formula & space group & case & theory & remark & result \\
\hline
rhombohedral Na$_{3}$GdI$_{3}$Br$_{3}$ & #146 & - & r2SCAN+rVV10 & - & shear modulus G 8 GPa; Young's modulus E 21 GPa \\
rhombohedral CaGeSi & #166 & - & r²SCAN & - & DOS at the Fermi level 0.17 per eV per atom \\
triclinic Mg$_{3}$BiSb & #2 & - & r2SCAN+rVV10 & - & energy above the convex hull 20 meV/atom; atomisation energy per atom 2.54 eV per atom; density 4.44 g/cc; DFT+SOC formation energy -0.368 eV per atom \\
monoclinic Ga$_{2}$Se$_{5}$ & #12 & - & HSE06, on the structure from r2SCAN+rVV10 & - & HSE06 electronic dielectric constant 8.77 \\
monoclinic HgZn$_{4}$Te$_{5}$ & #4 & - & r2SCAN+rVV10 & - & shear modulus G 22 GPa; Young's modulus E 57 GPa \\
monoclinic Ba$_{2}$LaTe$_{3}$ & #12 & - & r2SCAN+rVV10 & - & average net Bader charge per Ba atom 1.32 e; average net Bader charge per La atom 1.65 e; average net Bader charge per Te atom -1.43 e \\
RbSe2IO8 & C2/m & - & r²SCAN & - & O 2p orbital occupancy per atom 4.8; VBM-referenced center of mass of the occupied O 2p partial DOS -2.64 eV \\
interface between MgPd and GaSb(110) & - & - & r2SCAN with HSE06 band edges & this method failed its lab check & n-SBH 0.27 eV; p-SBH 0.26 eV \\
tetragonal TiSnO$_{4}$ & #109 & - & r²SCAN & - & binding energy E$_{b}$ of the Frohlich hole polaron 231 meV; binding energy E$_{b}$ of the Frohlich electron polaron 191 meV \\
monoclinic InGeO & #11 & - & r²SCAN & - & density 5.64 g/cc; energy relative to competing phases 48 meV/atom; atomisation energy per atom 4.02 eV per atom \\
a-Ba$_{2}$P$_{2}$O$_{7}$ in contact with GaN & - & - & r2SCAN with hybrid band edges & a learned potential made the glass & valence band offset (VBO, hole barrier) 2.26 eV \\
glassy hafnium aluminum lanthanum silicon oxide (Hf$_{0.47}$Al$_{0.31}$La$_{0.13}$Si$_{0.09}$O$_{1.78}$) & - & - & r2SCAN+rVV10 & a learned potential made the glass & density 6.772 g/cc; elastic modulus 128.679 GPa; cation coordination number (mean) 5.751; mean nearest-neighbour bond distance 2.078 Å; ΔE$_{form}$ -3.532 eV per atom \\
tetragonal Ba$_{2}$ZnGa$_{7}$ & #115 & - & r²SCAN & - & shear modulus G 33.6 GPa; Young's modulus E 83.4 GPa; ν 0.24; density 6.21 g/cc; bulk modulus under hydrostatic loading 54.1 GPa; universal anisotropy index (5G_V/G$_{R}$ + K$_{V}$/K$_{R}$ − 6) 0.15 \\
orthorhombic Ag$_{5}$GaAl$_{2}$ & #71 & - & r²SCAN & - & ⟨V$_{Bader}$⟩(Ag) 18.4 Å^3; ⟨V$_{Bader}$⟩(Ga) 19.9 Å^3; ⟨V$_{Bader}$⟩(Al) 12.5 Å^3 \\
tetragonal GaCrCl$_{2}$F & #123 & - & HSE & - & calculated E$_{g}$^dir 2.92 eV \\
orthorhombic Y$_{3}$SbO$_{7}$ & #63 & (110)-oriented surface, top layer a half-occupied layer of O, then 2 O and Y, from the bulk band edges & HSE & - & surface electron affinity χ 2.11 eV \\